Calculated properties

According to GGA-PBEsol, NaSe in Cmce has a crystal density of 3.620 g/cm^3, an average nearest-neighbor distance ⟨d$_{NN}$⟩ of 2.732 Å, a unit-cell parameter a of 8.168 Å, a length of lattice vector b of 8.614 Å, a lattice parameter c of 5.317 Å and a mean first-shell distance ⟨R⟩ for the Se site of 2.500 Å. In the lab, NaSe (Li2O2 type, P63/mmc) shows a density of 3.35 g/cm³.
According to r2SCAN+rVV10, the rubidium lanthanum oxide Rb$_{5}$LaO$_{4}$ in Pmmn has an electric field gradient V$_{zz}$ at La of 6.73 ×10²¹ V/m², an EFG asymmetry parameter η at the La site of 0.42, an absolute value of the nuclear quadrupole coupling constant of lanthanum of 33.5 MHz and a highest ν$_{NQR}$(La) of 7.05 MHz.
At the HSE06 level, the yttrium scandium aluminum oxide Y$_{3}$ScAl$_{4}$O$_{12}$ in Pm shows a calculated minimum direct band gap of 6.767 eV, a VRH shear modulus G of 124.7 GPa, a Young's modulus (Voigt–Reuss–Hill average) of 313.5 GPa, a Voigt-Reuss-Hill Poisson ratio ν$_{VRH}$ of 0.257, an aggregate compressional wave velocity V$_{P}$ of 8.635 km/s and a polycrystalline transverse sound velocity of 4.939 km/s.
At the r²SCAN level, CaAl2SiO6 in C2 shows a Fröhlich polaron constant α of conduction electrons of 1.99, an electron polaron binding energy of 167 meV, a conduction-band polaron mass of 0.66 m₀ and an average LO phonon energy of 81 meV.